Computed values

TaMo3 (space group Pm-3n), (110) surface by r²SCAN -> surface formation energy 2.98 J m⁻²
hexagonal In3W2Se7(11-25) surface (space group P-6) by r2SCAN+rVV10 (remark: may be polar) -> surface formation energy 0.70 J m⁻²
hexagonal TlScS2(0001) surface (space group P63/mmc) by r²SCAN -> surface formation energy 0.17 J m⁻²
orthorhombic HfTi2Mn(011) surface (space group Immm), top layer a half layer of Hf, then Ti by r²SCAN -> surface formation energy 2.45 J m⁻²
HgInAsSe (space group R3m), (01-18) surface by r2SCAN+rVV10 -> surface formation energy 0.51 J m⁻²
PbMg7Sb8F40 (space group P1), (110) surface by r²SCAN -> surface formation energy 0.37 J m⁻²
Ba2SnS3F2 (space group Pnma), (001) surface, ending in 2 S over half a plane of Ba and S by r²SCAN -> surface formation energy 0.41 J m⁻²
rhombohedral BaPdNiGa(11-20) surface (space group R3m), film 8.6 angstroms in thickness by HSE (remark: doubtful: it includes the strain energy of another functional's geometry) -> surface formation energy 0.85 J m⁻²
Ga(NO2)(NO3)4 (space group C2), (31-2) surface by r2SCAN+rVV10 (remark: may be polar) -> surface formation energy 0.23 J m⁻²
monoclinic Ag3In8Ga(131) surface (space group C2) by r²SCAN -> surface formation energy 0.59 J m⁻²
tetragonal Mg2HgCdSe4(101) surface (space group I-42m) by r²SCAN -> surface formation energy 0.53 J m⁻²
monoclinic ordered In0.5Ga1.5O3(40-1) surface (space group Cm) by r²SCAN (remark: may be polar) -> surface formation energy 1.03 J m⁻²
triclinic K2NaH2IO6·4H2O(01-1) surface (space group P-1) by r²SCAN -> surface formation energy 0.30 J m⁻²
tetragonal Ti3Ru4Al(100) surface (space group I4/mmm), film 8.6 angstroms in thickness by PET-OMAD-S (machine-learned potential) -> surface formation energy 2.67 J m⁻²
monoclinic Ca2NbMoO6(100) surface (space group P21/c) by r²SCAN -> surface formation energy 1.47 J m⁻²
cubic MgNb2N4(100) surface (space group Fd-3m) by r²SCAN -> surface formation energy 1.32 J m⁻²
SrSnSe2 (space group C2/m), (201) surface by r2SCAN+rVV10 -> surface formation energy 0.45 J m⁻²
Sn7SbO16 (space group Immm), (101) surface by r²SCAN -> surface formation energy 1.14 J m⁻²
luzonite-type In0.25Ga0.75P(310) surface by r²SCAN -> surface formation energy 1.00 J m⁻²
CaIrNiP2 (space group I-4m2), (100) surface, 9.9 Å film by HSE (remark: doubtful: it includes the strain energy of another functional's geometry) -> surface formation energy 0.99 J m⁻²
MgB2C2 (space group Ibam), (001) surface by r²SCAN -> surface formation energy 1.22 J m⁻²
Pb5S3Se2 (space group I4/mmm), (110) surface, 12.0 Å film by rev-vdW-DF2 (remark: doubtful: it includes the strain energy of another functional's geometry) -> surface formation energy 0.36 J m⁻²
tetragonal CuGa2AsTe2(001) surface (space group I-4m2) by r²SCAN -> surface formation energy 0.40 J m⁻²
rhombohedral Ni3Ga4Sb(0001) surface (space group R3m), treated as non-magnetic by r²SCAN -> surface formation energy 0.68 J m⁻²
tetragonal Ni4Si(231) surface (space group I4/m), treated as non-magnetic by r²SCAN -> surface formation energy 2.23 J m⁻²
orthorhombic HfNiGe2(100) surface (space group Pmn21), film 5.8 angstroms in thickness by GGA-PBEsol -> surface formation energy 1.45 J m⁻²
hexagonal CaAcAl(10-12) surface (space group P63/mmc) by r²SCAN -> surface formation energy 0.87 J m⁻²
monoclinic KCrP2S7(10-1) surface (space group C2), top layer S, then S, P, S, KCrS3, S and P by r²SCAN -> surface formation energy 0.26 J m⁻²
monoclinic Mg4CuGa(001) surface (space group C2/c), film 9.5 angstroms in thickness by SG4 (remark: doubtful: it includes the strain energy of another functional's geometry) -> surface formation energy 0.99 J m⁻²
tetragonal Hf2Ti5Al13(115) surface (space group P4/mmm) by r²SCAN -> surface formation energy 1.42 J m⁻²
Al5As3Se3 (space group Pmm2), (100) surface by r²SCAN -> surface formation energy 0.69 J m⁻²
SrIn2P2 (space group P63/mmc), (10-10) surface by r²SCAN -> surface formation energy 0.71 J m⁻²